| formula | space group | theory | remark | result |
|---|---|---|---|---|
| CuMgO₂ | No. 141 | DFT-r2SCAN | - | unit-cell volume 152.5 Å³; number of atoms in the cell 16; volume per atom 9.530 Å³ |
| YCuGe | P-6m2 | DFT-PBEsol | - | unit-cell volume (Z = 1) 55.63 Å³ |
| In$_{2}$SnSiP$_{4}$ | Fmm2 | DFT-r2SCAN | - | unit-cell volume 755.2 Å³; number of atoms in the cell 32 |
| NiPbO$_{3}$ | R-3 | HSEsol | - | unit-cell volume (hexagonal axes, 30 atoms) 447.7 Å³; volume per atom 14.92 Å³ |
| zinc-blende ScN | F-43m | PET-MAD-S 1.6 (machine-learned potential) | - | unit-cell volume 115.3 Å³; number of formula units Z 4 |
| Sr$_{2}$Zn$_{2}$GeSn | P-6m2 | DFT-HSE06 | - | unit-cell volume 160.3 Å³; number of atoms in the cell 6; volume per atom 26.72 Å³ |
| TaOsC | P3 | DFT-r2SCAN | - | unit-cell volume 1748 Å³; number of atoms in the cell 144 |
| V$_{2}$CrFe | C2 | DFT-r2SCAN | - | unit-cell volume 94.47 Å³; number of atoms in the cell 8 |
| Mg$_{2}$AgInTe$_{4}$ | I-42m | DFT (LDA) | - | unit-cell volume 514.2 Å³; number of formula units Z 2 |
| Lu$_{4}$CSe$_{3}$ | Cmmm | DFT-PBEsol | - | unit-cell volume 318.6 Å³; number of formula units Z 2 |
| In2Al5GaTe4S4 | Cm | r²SCAN+D3(BJ) | - | unit-cell volume (32 atoms) 863.5 Å³ |
| HfCoC$_{2}$ | P4/nmm | SOGGA | - | unit-cell volume (8 atoms) 77.17 Å³; volume per atom 9.646 Å³ |
| ScTi$_{2}$CrO$_{6}$ | R3 | DFT-PBEsol | doubtful | unit-cell volume (hexagonal axes, 30 atoms) 310.5 Å³; volume per atom 10.35 Å³ |
| Ru3B4 | P63/mmc | DFT-r2SCAN | - | unit-cell volume (Z = 2) 133.7 Å³; volume per atom 9.550 Å³ |
| LaPdBi | F-43m | r²SCAN+rVV10 | - | unit-cell volume (Z = 4) 326.9 Å³ |
| Sc3TeSe | P21/m | DFT-r2SCAN | - | unit-cell volume (10 atoms) 226.7 Å³ |
| NaTl$_{2}$ | P6/mmm | DFT-r2SCAN | - | unit-cell volume (3 atoms) 85.02 Å³ |
| Ti$_{2}$Ni$_{2}$SnSi | Pmn2$_{1}$ | PET-OMat-S (machine-learned potential) | - | unit-cell volume 180.4 Å³; number of formula units Z 2 |
| MnCo2Zn | Imm2 | DFT-r2SCAN | - | unit-cell volume 97.92 Å³; number of formula units Z 2; volume per atom 12.24 Å³ |
| Ba2ZrSnO6 | P4/mmm | SevenNet-l3i5+D3(BJ) (machine-learned potential) | - | unit-cell volume 147.9 Å³; number of formula units Z 1 |
| LaCoRhPt$_{3}$ | Imma | r²SCAN+rVV10 | not the ground state | unit-cell volume (Z = 4) 423.6 Å³ |
| VZrCN | R-3m | DFT-PBEsol | - | unit-cell volume (hexagonal axes, Z = 6) 249.4 Å³ |
| ScGaO$_{3}$ | R3c | DFT-PBEsol | - | unit-cell volume (hexagonal axes) 318.6 Å³; number of atoms in the cell 30 |
| chalcopyrite MgSiP$_{2}$ | - | BEEF-vdW | - | unit-cell volume (Z = 4) 338.7 Å³ |